Computed values

formula  symmetry  case  method  remark  result
Na2SnGe2O6(OH)2  P-1  -  HSE06  -  calculated min. direct gap 4.86 eV; calculated band-gap energy (incl. SOC) 4.84 eV; calculated lowest direct bandgap including spin-orbit interaction 4.87 eV
TiTaB2  Pmmm  -  r²SCAN, with independent particles  -  imaginary refractive index k of the film at 193 nm 2.19; index of refraction of the film at 193 nm 1.97; film thickness required to reach an optical density of 3 at 193 nm 48 nm
Cu2ZnSiTe2S2  C2  electrons  HSE06 with spin–orbit coupling  -  300 K Seebeck coefficient when doped to 1e+18 carriers per cubic centimeter -323 μV K⁻¹; 300 K Seebeck coefficient when doped to 1e+19 carriers per cubic centimeter -173 μV K⁻¹; 300 K Seebeck coefficient when doped to 1e+20 carriers per cubic centimeter -78 μV K⁻¹; 300 K Seebeck coefficient when doped to 1e+21 carriers per cubic centimeter -31 μV K⁻¹
RbLaF4  Pnma  conduction electrons  r²SCAN with spin–orbit coupling  The electrons are so heavy that they may hop rather than move in bands, which the calculation assumes  (S²σ/τ)_max at T = 300 K 1.7 ×10¹⁰ W/(m K² s); (S²σ/τ)_max at T = 600 K 1.3 ×10¹⁰ W/(m K² s); (S²σ/τ)_max at T = 900 K 1.1 ×10¹⁰ W/(m K² s)
Ca3ZnO4  P4/mmm  (210) surface, ending in Ca2O2 over CaZnO2, from the bulk band edges  r²SCAN  -  conduction band minimum below the vacuum level 0.56 eV
MgIr3  Imm2  -1.5% (001) biaxial strain  LDA  -  DOS within ~0.2 eV of EF 0.443 states/eV per atom; mean carrier speed at the Fermi energy 5.866 10⁵ m/s; strain energy 11.03 meV/atom; ⟨σ∥⟩ (tension positive) -8.649 GPa
LiSnF5  C2/c  -  r²SCAN  -  cell volume per atom 13.9 Å³/atom
PbZn2(BO3)2  Pccn  -  HSE06  -  calculated bandgap 5.07 eV
LiH2C5O4  P-1  at 300 K  r²SCAN  -  wavenumber below which modes carry 50% of the heat in a polycrystal with 100 nm grains 56 cm⁻¹
SrGa2Ge  Pnma  -  r²SCAN  -  Ge NQCC (absolute value) 27.8 MHz; highest Ge NQR frequency 4.61 MHz
Al2AsSb  P3m1  -  LDA  -  cell volume per atom 25.3 Å³/atom
AgCu2F4  C2/c  -  r²SCAN  -  bulk elastic modulus 60 GPa
CuAuSn  I4/mmm  +1% (001) biaxial strain  PBEsol  -  lowest Γ-point phonon frequency excluding acoustic modes (imaginary reported as negative) 31.39 cm⁻¹
Y4O4Te3  Amm2  -  r²SCAN  -  hole effective mass along [010] 0.22 m0; hole effective mass along [100] 0.56 m0; mh* (∥ c) 2.0 m0
MgZr3N  Pm-3m  (221)-oriented surface  r²SCAN  -  surface formation energy 1.97 J/m^2
SrZnCl4  I41/a  holes  HSE06 with spin–orbit coupling  -  600 K Seebeck coefficient when doped to 1e+18 carriers per cubic centimeter 773 μV K⁻¹; 600 K Seebeck coefficient when doped to 1e+19 carriers per cubic centimeter 574 μV K⁻¹; 600 K Seebeck coefficient when doped to 1e+20 carriers per cubic centimeter 377 μV K⁻¹; 600 K Seebeck coefficient when doped to 1e+21 carriers per cubic centimeter 184 μV K⁻¹
MgHg2CdSe4  I-42m  electrons  HSE06 with spin–orbit coupling  -  300 K Seebeck coefficient when doped to 1e+18 carriers per cubic centimeter -204 μV K⁻¹; 300 K Seebeck coefficient when doped to 1e+19 carriers per cubic centimeter -68 μV K⁻¹
BeGeN2  Pna21  (100)-oriented surface  r²SCAN+rVV10  -  surface formation energy 2.42 J/m^2
PbSi3CGe3  Pmm2  -  MACE-MPA-0 (machine-learned potential)  -  enthalpy of formation 0.30 eV/atom
CuScHfS4  Imma  N at the S position, Wyckoff position 8h (0, 0.01, 0.25), at the chemical potential limit most favourable to the defect  r²SCAN with HSE06 band edges  -  defect formation energy at the valence band maximum (q = 0) 1.80 eV; defect formation energy at the valence band maximum (q = -1) 1.82 eV
C4H12O3Si  P21/c  -  r²SCAN+rVV10  -  electron density-of-states effective mass 1.2 m0; effective DOS Nc (T = 300 K) 3.3e+19 cm^-3; gap to the next-higher conduction band 0.22 eV; effective mass of a hole (m*h) 11 m0; m*_DOS,h 14 m0; effective valence band density of states (300 K) 1.3e+21 cm^-3
BaMgZn3  P42/mmc  -  r²SCAN  -  (ρλ)_max (worst transport axis) 18.1 ×10⁻¹⁶ Ω m²
MnTiS4  P2/m  -  r²SCAN+rVV10  -  hydrostatic pressure coefficient of the energy gap -31.5 meV/GPa; calculated band-gap deformation potential dE_g/d ln V 0.94 eV; calculated hydrostatic deformation potential of the lowest direct gap (dE/d ln V) 1.31 eV; logarithmic derivative of the magnetic moment with respect to volume 0.27; bulk modulus under hydrostatic loading 29.9 GPa
B4As3P  P-43m  temperature: 300  Boltzmann equation in the hybrid HSE06  -  average lattice thermal conductivity at 300 K (HSE06) 442.0 W/(m K); smallest principal value of the HSE06 BTE lattice thermal conductivity tensor at 300 K 442.00 W/(m K); lattice thermal conductivity anisotropy ratio κ_max/κ_min at 300 K (BTE, HSE06) 1.00; mean frequency-normalised phonon linewidth at 300 K from HSE06 Boltzmann transport 0.10 %; wave-like tunneling fraction of κL at 300 K from the Boltzmann transport equation with HSE06 0.00 %
LiFeW2O8  C2/c  -  r²SCAN+U  -  magnetization M 0.00 μ_B/atom
orthorhombic perovskite CaTiO3  -  Er at the Ca position  HSE06  further charges may be stable; By its imaginary polar vibration the perfect crystal would distort at 0 K, and these numbers are for the undistorted form; 4f levels left out  donor level (+1/0) above Ev 3.92 eV; donor ionization energy (+1/0) 0.00 eV
SrMnTeO6  P312  -  r²SCAN+U  -  magnetization M 0.00 μ_B/atom
KMnCrCl6  P-31c  -  r²SCAN+U+rVV10 shifted to the HSE06 gap  -  zero-frequency electronic refractive index 1.76; optical dielectric constant 3.10; optical constant n at 589 nm 1.80; birefringence Δn at long wavelengths 0.028; birefringence (λ = 589 nm) 0.034; Abbe value 25
PtGe2/Si (111) metal-semiconductor junction  -  -  r²SCAN with HSE06 band edges  -  n-type SBH 0.755 eV; p-type SBH 0.364 eV
GaTiSbO6  P42nm  -  r²SCAN  -  Ti NQCC (absolute value) 14.3 MHz; highest Ti NQR frequency 2.92 MHz; electric field gradient Vzz at Sb -4.50 ×10²¹ V/m²; η of the EFG at Sb 0.20; Sb NQCC (absolute value) 59.1 MHz; highest Sb NQR frequency 17.6 MHz
Li8O(SO4)3  Fm-3c  -  r²SCAN  -  shear modulus 18 GPa; elastic modulus 47 GPa
Sc5Pt2Te2  Cmce  -  r²SCAN  -  DOS at EF with SOC 0.71 per eV per atom